Calculated properties

With DFT-r2SCAN, we obtain for SmCrB<sub>4</sub> in Pbam, #55 a single-crystal elastic constant C11 of 493 GPa, a single-crystal elastic constant C12 of 53.0 GPa, a single-crystal elastic constant C13 of 78.0 GPa, a single-crystal elastic constant C22 of 490 GPa, a single-crystal elastic constant C23 of 83.2 GPa and a single-crystal elastic constant C33 of 377 GPa.
Calculations on BaFe2C2 in I4/mmm with DFT-r2SCAN (remark: The state that began with all its spins parallel has moments of quite other sizes, and lies 55 meV per spin above this order in r2SCAN, which is far less than in the model. So its spins don't follow the model, and none of these values can be relied on) yield a mean Fe spin magnetic moment including the spin polarization it induces of 1.49 Bohr magnetons.
Calculations on the tetragonal BaAu<sub>2</sub>O<sub>4</sub>(112)/cubic cadmium telluride (110) interface with r²SCAN+rVV10 yield a smallest cross-interface atomic separation of 2.16 Å and an interface dipole (ID) of -0.248 eV.
Calculations on Zn<sub>3</sub>InAlO<sub>6</sub> in R3m, #160 with DFT-r2SCAN yield a NN Al–O separation of 1.88 Å, a NN Zn–O separation of 1.95 Å and a NN In–O separation of 2.17 Å.
With a dielectric-dependent hybrid + SOC, we obtain for the interface of barium titanate with K<sub>x</sub>Ag<sub>1−x</sub>NbO<sub>3</sub> (x = 0.5) (substrate: BaTiO<sub>3</sub>(001)) (remark: this method failed a lab check: barrier for electrons) an electron barrier from BaTiO<sub>3</sub> into K<sub>0.5</sub>Ag<sub>0.5</sub>NbO<sub>3</sub> of -0.360 eV.
With DFT-PBEsol, we obtain for MgHfIrTl in F-43m, #216 (cell parameters taken from MgHfIrAl) (remark: without LO-TO splitting) a highest optical phonon frequency at Γ of 317 cm^-1.
Calculations on Nb substituting for Ru in Ru2Al3 in I4/mmm (1 in 10) with mBEEF (remark: doubtful: it includes the strain energy of another functional's geometry) yield a substitution energy of 2.11 eV.
With DFT-r2SCAN, we obtain for Tl<sub>2</sub>CuCdScTe<sub>4</sub> in Cm, #8 a LTC in the direction of easiest heat flow at 300 K from the phonon Boltzmann equation at the r2SCAN level of 0.57 W m-1 K-1, a lattice contribution to the thermal conductivity at 300 K (directional average, single isotope per element, r2SCAN + BTE) of 0.40 W m-1 K-1, a relative weight of four-phonon processes in the scattering of heat-conducting phonons at 300 K (r2SCAN Boltzmann transport) of 19.1 %, a phonon mean free path at which the normalized cumulative κ<sub>L</sub> reaches 0.5 (BTE with r2SCAN, T = 300 K) of 13.9 nm, a lattice thermal conductivity κ<sub>a</sub> at 300 K from r2SCAN BTE calculations of 0.27 W m-1 K-1 and a κ<sub>lat</sub>,b (300 K, BTE, r2SCAN) of 0.57 W m-1 K-1.